HgCaO2 (space group R-3m, No. 166)
functional: the Bethe-Salpeter equation (on r²SCAN's bands)
S1 exciton binding energy (BSE): 0.974 eV
energy offset ΔE of the lowest optically bright exciton from the lowest singlet state: 573 meV
first bright exciton's total oscillator strength: 3.09 per nm³
exciton singlet–triplet splitting: 426.8 meV

PdNa2O3 (space group C2/m, No. 12)
functional: the Bethe-Salpeter equation (on r²SCAN's bands)
S1 exciton binding energy (BSE): 0.932 eV
energy offset ΔE of the lowest optically bright exciton from the lowest singlet state: 169 meV
first bright exciton's total oscillator strength: 0.17 per nm³
first bright exciton's oscillator strength in its most strongly absorbed polarisation: 0.5 per nm³
exciton singlet–triplet splitting: 427.7 meV

K3Nb3O12B2 (space group P31m, No. 157)
functional: the Bethe-Salpeter equation (on r²SCAN's bands)
S1 exciton binding energy (BSE): 0.432 eV
energy of the first non-dark singlet exciton relative to the lowest singlet: 0.000 meV
exciton singlet–triplet splitting: 12.8 meV

GaCsO2 (space group I-42d, No. 122)
functional: the Bethe-Salpeter equation (on r²SCAN's bands)
S1 exciton binding energy (BSE): 0.476 eV
exciton singlet–triplet splitting: 182.1 meV

K2Sn2Si2O7 (space group P-3m1)
functional: the Bethe-Salpeter equation (on r²SCAN's bands)
S1 exciton binding energy (BSE): 0.869 eV
energy offset ΔE of the lowest optically bright exciton from the lowest singlet state: 0.000 meV
energy of the first non-dark singlet exciton relative to the lowest singlet: 0.000 meV
first bright exciton's total oscillator strength: 8.32 per nm³
first bright exciton's oscillator strength in its most strongly absorbed polarisation: 12.5 per nm³
exciton singlet–triplet splitting: 602.0 meV

Li6NBr2F (space group Fm-3m, No. 225)
functional: the Bethe-Salpeter equation (on r²SCAN's bands)
S1 exciton binding energy (BSE): 0.457 eV
energy offset ΔE of the lowest optically bright exciton from the lowest singlet state: 0.000 meV
first bright exciton's total oscillator strength: 1.32 per nm³
exciton singlet–triplet splitting: 39.6 meV

RbP4O6Br (space group P6/mmm, No. 191)
functional: the Bethe-Salpeter equation (on r²SCAN's bands)
S1 exciton binding energy (BSE): 0.637 eV
energy offset ΔE of the lowest optically bright exciton from the lowest singlet state: 0.000 meV
energy of the first non-dark singlet exciton relative to the lowest singlet: 0.000 meV
first bright exciton's total oscillator strength: 5.93 per nm³
first bright exciton's oscillator strength in its most strongly absorbed polarisation: 8.9 per nm³

TiNa3RbS4 (space group R3m, No. 160)
functional: the Bethe-Salpeter equation (on r²SCAN's bands)
S1 exciton binding energy (BSE): 2.123 eV
energy offset ΔE of the lowest optically bright exciton from the lowest singlet state: 184 meV
first bright exciton's total oscillator strength: 0.16 per nm³
first bright exciton's oscillator strength in its most strongly absorbed polarisation: 0.5 per nm³
exciton singlet–triplet splitting: 211.8 meV

BiH3F6 (space group Pm-3, No. 200)
functional: the Bethe-Salpeter equation (on r²SCAN's bands)
S1 exciton binding energy (BSE): 1.098 eV
energy offset ΔE of the lowest optically bright exciton from the lowest singlet state: 0.000 meV
first bright exciton's total oscillator strength: 30.73 per nm³
first bright exciton's oscillator strength in its most strongly absorbed polarisation: 30.7 per nm³
exciton singlet–triplet splitting: 449.3 meV

Na2O (space group Fm-3m, No. 225)
functional: the Bethe-Salpeter equation (on r²SCAN's bands)
S1 exciton binding energy (BSE): 0.687 eV
energy offset ΔE of the lowest optically bright exciton from the lowest singlet state: 0.000 meV
energy of the first non-dark singlet exciton relative to the lowest singlet: 0.000 meV
first bright exciton's total oscillator strength: 4.39 per nm³
first bright exciton's oscillator strength in its most strongly absorbed polarisation: 4.4 per nm³
exciton singlet–triplet splitting: 103.0 meV

Ti2O3(OH)2·2H2O (space group Cm, No. 8)
functional: the Bethe-Salpeter equation (on r²SCAN's bands)
S1 exciton binding energy (BSE): 1.099 eV
energy offset ΔE of the lowest optically bright exciton from the lowest singlet state: 0.000 meV
energy of the first non-dark singlet exciton relative to the lowest singlet: 0.000 meV
first bright exciton's total oscillator strength: 1.77 per nm³
first bright exciton's oscillator strength in its most strongly absorbed polarisation: 5.3 per nm³
exciton singlet–triplet splitting: 322.5 meV

SrGeF4 (space group P4/nmm, No. 129)
functional: the Bethe-Salpeter equation (on r²SCAN's bands)
S1 exciton binding energy (BSE): 1.100 eV
energy offset ΔE of the lowest optically bright exciton from the lowest singlet state: 0.000 meV
first bright exciton's total oscillator strength: 8.07 per nm³
first bright exciton's oscillator strength in its most strongly absorbed polarisation: 12.1 per nm³
exciton singlet–triplet splitting: 839.1 meV

MgB2H8 (space group I-4m2, No. 119), gap: G0W0
functional: the Bethe-Salpeter equation (on r²SCAN's bands)
S1 exciton binding energy (BSE): 2.210 eV
energy offset ΔE of the lowest optically bright exciton from the lowest singlet state: 124 meV
energy of the first non-dark singlet exciton relative to the lowest singlet: 124 meV
first bright exciton's total oscillator strength: 9.10 per nm³
first bright exciton's oscillator strength in its most strongly absorbed polarisation: 13.7 per nm³

YLiCs2F6 (space group Fm-3m, No. 225)
functional: the Bethe-Salpeter equation (on r²SCAN's bands)
S1 exciton binding energy (BSE): 2.599 eV
energy offset ΔE of the lowest optically bright exciton from the lowest singlet state: 187 meV
energy of the first non-dark singlet exciton relative to the lowest singlet: 187 meV
first bright exciton's total oscillator strength: 0.90 per nm³
first bright exciton's oscillator strength in its most strongly absorbed polarisation: 0.9 per nm³
exciton singlet–triplet splitting: 303.5 meV

NbHgO3 (space group I4122, No. 98), gap: HSE06
functional: the Bethe-Salpeter equation (on r²SCAN's bands)
S1 exciton binding energy (BSE): 0.355 eV
energy offset ΔE of the lowest optically bright exciton from the lowest singlet state: 26 meV
energy of the first non-dark singlet exciton relative to the lowest singlet: 0.000 meV
first bright exciton's total oscillator strength: 0.44 per nm³
first bright exciton's oscillator strength in its most strongly absorbed polarisation: 0.7 per nm³
exciton singlet–triplet splitting: 40.0 meV

Rb2S (space group Pnma, No. 62)
functional: the Bethe-Salpeter equation (on r²SCAN's bands)
S1 exciton binding energy (BSE): 0.431 eV
energy offset ΔE of the lowest optically bright exciton from the lowest singlet state: 123 meV
energy of the first non-dark singlet exciton relative to the lowest singlet: 123 meV
first bright exciton's total oscillator strength: 0.62 per nm³
first bright exciton's oscillator strength in its most strongly absorbed polarisation: 1.9 per nm³

LiBF4 (space group Cmcm, No. 63)
functional: the Bethe-Salpeter equation (on r²SCAN's bands)
S1 exciton binding energy (BSE): 2.269 eV
exciton singlet–triplet splitting: 268.2 meV

Ga2K2As2O7 (space group P-3m1, No. 164), gap: G0W0
functional: the Bethe-Salpeter equation (on r²SCAN's bands)
S1 exciton binding energy (BSE): 1.453 eV
energy offset ΔE of the lowest optically bright exciton from the lowest singlet state: 0.000 meV
energy of the first non-dark singlet exciton relative to the lowest singlet: 0.000 meV
first bright exciton's total oscillator strength: 4.40 per nm³
first bright exciton's oscillator strength in its most strongly absorbed polarisation: 6.6 per nm³
exciton singlet–triplet splitting: 916.6 meV

CaHF (space group P42/mmc)
functional: the Bethe-Salpeter equation (on r²SCAN's bands)
S1 exciton binding energy (BSE): 0.880 eV
energy offset ΔE of the lowest optically bright exciton from the lowest singlet state: 0.000 meV
energy of the first non-dark singlet exciton relative to the lowest singlet: 0.000 meV
first bright exciton's total oscillator strength: 2.61 per nm³
first bright exciton's oscillator strength in its most strongly absorbed polarisation: 7.8 per nm³

LuKS2 (space group R-3m, No. 166)
functional: the Bethe-Salpeter equation (on r²SCAN's bands)
S1 exciton binding energy (BSE): 0.437 eV
energy offset ΔE of the lowest optically bright exciton from the lowest singlet state: 44 meV
energy of the first non-dark singlet exciton relative to the lowest singlet: 8 meV
exciton singlet–triplet splitting: 116.7 meV

LiB4F13 (space group P1, No. 1), gap: HSE06
functional: the Bethe-Salpeter equation (on r²SCAN's bands)
S1 exciton binding energy (BSE): 2.314 eV
energy offset ΔE of the lowest optically bright exciton from the lowest singlet state: 544 meV
first bright exciton's total oscillator strength: 0.67 per nm³
first bright exciton's oscillator strength in its most strongly absorbed polarisation: 2.0 per nm³
exciton singlet–triplet splitting: 151.8 meV

Lu4O5S (space group P-3m1)
functional: the Bethe-Salpeter equation (on r²SCAN's bands)
S1 exciton binding energy (BSE): 0.299 eV

TaNa2RbS4 (space group I-42m, No. 121)
functional: the Bethe-Salpeter equation (on r²SCAN's bands)
S1 exciton binding energy (BSE): 1.240 eV
energy offset ΔE of the lowest optically bright exciton from the lowest singlet state: 261 meV
energy of the first non-dark singlet exciton relative to the lowest singlet: 0.000 meV
first bright exciton's total oscillator strength: 0.61 per nm³
first bright exciton's oscillator strength in its most strongly absorbed polarisation: 1.8 per nm³
exciton singlet–triplet splitting: 217.7 meV

dolomite-type BaTiB2O6
functional: the Bethe-Salpeter equation (on r²SCAN's bands)
S1 exciton binding energy (BSE): 1.160 eV
energy offset ΔE of the lowest optically bright exciton from the lowest singlet state: 486 meV
energy of the first non-dark singlet exciton relative to the lowest singlet: 486 meV
first bright exciton's total oscillator strength: 0.20 per nm³
first bright exciton's oscillator strength in its most strongly absorbed polarisation: 0.3 per nm³
exciton singlet–triplet splitting: 48.3 meV

K2S2O3 (space group Pnma), gap: G0W0
functional: the Bethe-Salpeter equation (on r²SCAN's bands)
S1 exciton binding energy (BSE): 2.331 eV
energy of the first non-dark singlet exciton relative to the lowest singlet: 1 meV
exciton singlet–triplet splitting: 810.7 meV

NbCsB2O6 (space group Pmn21, No. 31)
functional: the Bethe-Salpeter equation (on r²SCAN's bands)
S1 exciton binding energy (BSE): 1.133 eV
energy offset ΔE of the lowest optically bright exciton from the lowest singlet state: 450 meV
energy of the first non-dark singlet exciton relative to the lowest singlet: 0.000 meV
first bright exciton's total oscillator strength: 0.13 per nm³
first bright exciton's oscillator strength in its most strongly absorbed polarisation: 0.4 per nm³
exciton singlet–triplet splitting: 362.0 meV

CsRbCa2F6 (space group Fm-3m)
functional: the Bethe-Salpeter equation (on r²SCAN's bands)
S1 exciton binding energy (BSE): 1.439 eV
energy offset ΔE of the lowest optically bright exciton from the lowest singlet state: 142 meV
energy of the first non-dark singlet exciton relative to the lowest singlet: 142 meV
first bright exciton's total oscillator strength: 14.15 per nm³
first bright exciton's oscillator strength in its most strongly absorbed polarisation: 14.1 per nm³
exciton singlet–triplet splitting: 220.3 meV

Zn2Li6O5 (space group C2/m, No. 12)
functional: the Bethe-Salpeter equation (on r²SCAN's bands)
S1 exciton binding energy (BSE): 0.686 eV
energy offset ΔE of the lowest optically bright exciton from the lowest singlet state: 0.000 meV
first bright exciton's total oscillator strength: 1.12 per nm³
first bright exciton's oscillator strength in its most strongly absorbed polarisation: 3.4 per nm³
exciton singlet–triplet splitting: 123.6 meV

TaCuNa2Se4 (space group P-42m, No. 111)
functional: the Bethe-Salpeter equation (on r²SCAN's bands)
S1 exciton binding energy (BSE): 1.286 eV
energy offset ΔE of the lowest optically bright exciton from the lowest singlet state: 308 meV
first bright exciton's total oscillator strength: 0.11 per nm³
first bright exciton's oscillator strength in its most strongly absorbed polarisation: 0.2 per nm³
exciton singlet–triplet splitting: 210.1 meV

Rb2O2 (space group P-62m)
functional: the Bethe-Salpeter equation (on r²SCAN's bands)
S1 exciton binding energy (BSE): 1.864 eV
energy of the first non-dark singlet exciton relative to the lowest singlet: 0.000 meV
exciton singlet–triplet splitting: 934.1 meV

sulvanite-type NbCu3Se4
functional: the Bethe-Salpeter equation (on r²SCAN's bands)
S1 exciton binding energy (BSE): 0.367 eV
energy of the first non-dark singlet exciton relative to the lowest singlet: 70 meV
exciton singlet–triplet splitting: 137.6 meV

CdCs2H4 (space group I4/mmm, No. 139)
functional: the Bethe-Salpeter equation (on r²SCAN's bands)
S1 exciton binding energy (BSE): 0.269 eV
energy offset ΔE of the lowest optically bright exciton from the lowest singlet state: 1 meV
energy of the first non-dark singlet exciton relative to the lowest singlet: 1 meV